First-principles data

monoclinic YSc2In3Se6 (No. 12) was studied in PBEsol (remark: doubtful: it relaxed to a cell whose proportions differ from the given one's by over 8%), where its unit-cell volume (24 atoms) equals 604.8 Å³. PbFe2HfO6 (Pmn21) was studied in r2SCAN+rVV10 (remark: not the ground state), where its unit cell volume (20 atoms) equals 229.6 Å³. Within r2SCAN+rVV10, MgZr2 (R-3m) is found to have a unit cell volume (hexagonal axes, 9 atoms) of 209.8 Å³. Within r2SCAN, monoclinic Pt5Ge2 (No. 15) is found to have a cell volume of 453.9 Å³ and a number of atoms in the cell of 28. Within PW91, monoclinic ZnZrO3 (No. 12) is found to have a volume of the unit cell of 273.6 Å³, a number of atoms in the cell of 20 and a volume per atom of 13.68 Å³. Within r2SCAN, orthorhombic Ca2Ag5AuGa4 (No. 71) is found to have a unit cell volume (24 atoms) of 466.7 Å³ and a volume per atom of 19.45 Å³. Ba2AlNpS6 (Fm-3m) was studied in r2SCAN, where its conventional cell volume equals 976.4 Å³, its number of atoms in the cell equals 40 and its volume per atom equals 24.41 Å³. TlPd2Se3 (P-3m1) was studied in r2SCAN, where its unit-cell volume equals 283.6 Å³ and its number of atoms in the cell equals 12. tetragonal NbRhIrZn (No. 119) was studied in r2SCAN, where its unit cell volume (Z = 2) equals 117.7 Å³. cubic perovskite AgZnF3 was studied in r2SCAN, where its unit cell volume equals 63.55 Å³ and its number of formula units Z equals 1. cubic Be3N2 (No. 206) was studied in r2SCAN, where its unit cell volume equals 534.4 Å³ and its number of atoms in the cell equals 80. Within r2SCAN, monoclinic Cd2ZnI6 (No. 8) is found to have a unit cell volume (Z = 2) of 670.5 Å³ and a volume per atom of 37.25 Å³.